DFT results

## Au₅Ta (P-62m)
BEEF-vdW results
ΔHf: 0.03 eV/atom

## NiZnAgF₆ (C2/c)
r²SCAN+U results
ΔHf: -2.05 eV/atom

## ordered Cd₀.₆₂₅Hg₀.₃₇₅S (P3m1)
DFT-LDA results
remark: doubtful: it includes the strain energy of another functional's geometry
ΔHf: -0.52 eV/atom

## BaTiS4 (C2/c)
AM05 results
remark: doubtful: it includes the strain energy of another functional's geometry
ΔHf: -1.27 eV/atom

## Ni₃CoTe₈ (R-3)
OFR2 results
remark: doubtful: it includes the strain energy of another functional's geometry
ΔHf: -0.21 eV/atom

## Nb₂Tl₄S₁₁ (P-1)
RPBE results
remark: it relaxed far from the starting structure
ΔHf: -0.56 eV/atom

## MnBaAsF (P4/nmm)
DFT (r2SCAN) results
ΔHf: -2.22 eV/atom

## Rh₂Sc₃Ge₃ (Cmcm)
DFT (r2SCAN) results
ΔHf: -0.98 eV/atom

## mercury indium sulfide (I-4)
DFT-LDA results
remark: doubtful: it includes the strain energy of another functional's geometry
ΔHf: -0.55 eV/atom

## TiₓCe₁₋ₓO₂ (x = 0.925) (Pbca), random mixed crystal
DFT (r2SCAN) results
ΔHf: -3.31 eV/atom

## W₃InCs₂O₁₂ (R-3m)
DFT (r2SCAN) results
ΔHf: -2.17 eV/atom

## KRbO (P4₂/mmc)
DFT (r2SCAN) results
ΔHf: -1.13 eV/atom

## PbSi6C3Ge4 (R3m)
SOGGA results
remark: doubtful: it includes the strain energy of another functional's geometry
ΔHf: 0.42 eV/atom

## 1T-ZrSe2 (P-3m1)
HSE06+D3 results
ΔHf: -1.54 eV/atom

## ScIn2AlN4 (R3m)
MACE-MPA-0 (machine-learned potential) results
ΔHf: -0.59 eV/atom

## ordered Mg₀.₈₇₅Cd₀.₁₂₅ (P-6m2)
DFT (r2SCAN) results
ΔHf: -0.04 eV/atom